GdPtAu [Imm2] by DFT (r2SCAN) -> unit cell volume (12 atoms) 256.2 Å³
trigonal CoCuAl₃ [P3m1] by DFT (PBEsol) -> cell volume V (5 atoms) 69.18 Å³
rhombohedral NaTlO₂ [R3m] by PET-OMAD-S (machine-learned potential) -> unit-cell volume (hexagonal axes, 12 atoms) 167.2 Å³
Sc4ON [Imma] by DFT (r2SCAN) -> unit cell volume 375.6 Å³, number of formula units Z 4
triclinic C₁₆H₁₂ClFN₂ [P-1] by r²SCAN+rVV10 -> unit cell volume (Z = 2) 643.2 Å³
monoclinic ZnGa₅Al₄ [C2/m] by DFT (r2SCAN) -> unit cell volume 356.0 Å³, number of formula units Z 2
hexagonal tin(II) selenide (SnSe) [P6₃mc] by rev-vdW-DF2 -> unit cell volume (Z = 4) 232.9 Å³, volume per atom 29.11 Å³
Cu8Co [I4/mmm] by DFT (r2SCAN) -> unit cell volume 207.4 Å³, number of formula units Z 2
monoclinic BST 50/50 (BaSrTi₂O₆) [Cm] by DFT (LDA) -> cell volume 239.1 Å³, number of atoms in the cell 20
MgY2Zn2Cd2 [P-1] by DFT (PBEsol) -> volume of the unit cell 149.7 Å³, number of atoms in the cell 7, volume per atom 21.39 Å³
triclinic CsLaTe₃O₈ [P-1] by DFT (r2SCAN) -> unit cell volume (Z = 2) 481.0 Å³
monoclinic PbSi₂CGe₂ [Cm] by PET-OMAD-S (machine-learned potential) -> unit cell volume (Z = 2) 232.1 Å³